Crystal & Space group & Theory & Remark & Pugh's ratio B/G & P-wave velocity V$_P$ [km/s] & v$_t$ [km/s] & Average acoustic velocity [km/s] & θ$_{Debye}$ [K] & Minimum lattice thermal conductivity [W m-1 K-1] \\
\hline
tetragonal TiPd$_2$Bi & P4/mmm, No. 123 & DFT (r2SCAN) & metallic, and in good metals electrons carry most of the heat & 4.38 & 3.82 & 1.60 & 1.81 & 204 & 0.56 \\
triclinic Ti$_8$GeSi$_7$ & P$\bar{1}$, No. 2 & DFT (r2SCAN) & metallic, and in good metals electrons carry most of the heat & 1.50 & 7.96 & 4.73 & 5.24 & 634 & 1.6 \\
SrSnS2 & P21/c & r2SCAN+rVV10 & - & 1.88 & 3.89 & 2.17 & 2.42 & 243 & 0.52 \\
Ta11Ru & Immm & DFT (r2SCAN) & metallic, and in good metals electrons carry most of the heat & 3.01 & 4.32 & 2.08 & 2.33 & 267 & 0.70 \\
orthorhombic CrRh$_4$Ir & Cmmm, No. 65 & DFT (r2SCAN) & metallic, and in good metals electrons carry most of the heat & 1.58 & 6.02 & 3.53 & 3.91 & 487 & 1.3 \\
tetragonal Fe$_3$Pt$_4$Cu & P4/mmm, No. 123 & DFT (r2SCAN) & metallic, and in good metals electrons carry most of the heat & 2.64 & 4.62 & 2.32 & 2.60 & 323 & 0.90 \\
tetragonal MnSnO$_4$ & I$\bar{4}$m2, No. 119 & r2SCAN+U & - & 2.80 & 6.79 & 3.34 & 3.75 & 487 & 1.4 \\
orthorhombic Y$_4$CuAu$_3$ & Pmm2, No. 25 & DFT (r2SCAN) & metallic, and in good metals electrons carry most of the heat & 5.97 & 3.39 & 1.25 & 1.42 & 148 & 0.40 \\
orthorhombic CrRuP & Pnma, No. 62 & DFT (r2SCAN) & - & 1.70 & 6.65 & 3.82 & 4.24 & 532 & 1.4 \\
tetragonal PdZn$_8$ & I4/mmm, No. 139 & DFT (r2SCAN) & metallic, and in good metals electrons carry most of the heat & 2.99 & 4.41 & 2.12 & 2.38 & 295 & 0.83 \\
tetragonal CuAg$_2$Au & I4/mmm, No. 139 & DFT (r2SCAN) & metallic, and in good metals electrons carry most of the heat & 3.90 & 3.68 & 1.61 & 1.81 & 215 & 0.61 \\
orthorhombic MgZnS$_2$ & Pna2$_1$, No. 33 & DFT (r2SCAN) & - & 2.61 & 5.84 & 2.94 & 3.30 & 355 & 0.85 \\
orthorhombic TbNiSn & Pnma, No. 62 & DFT (r2SCAN) & metallic, and in good metals electrons carry most of the heat & 2.11 & 4.15 & 2.23 & 2.49 & 272 & 0.64 \\
cubic ZnSc$_5$S$_8$ & F$\bar{4}$3m, No. 216 & DFT (r2SCAN) & metallic, and in good metals electrons carry most of the heat & 2.99 & 6.19 & 2.98 & 3.35 & 360 & 0.88 \\
Y4Sc2C3S3 & C2/c & DFT (r2SCAN) & - & 1.44 & 7.04 & 4.23 & 4.67 & 532 & 1.3 \\
Zr3Mn7Fe2 & R-3m & DFT (r2SCAN) & metallic, and in good metals electrons carry most of the heat & 1.27 & 5.13 & 3.18 & 3.51 & 420 & 1.0 \\